[PET-OMAD-S (machine-learned potential)] ClCu2I [P-4m2] (remark: doubtful: the cell and its end members may not have kept one structure): energy of mixing from CuI and CuCl in the F-43m structure = 26.20 meV/atom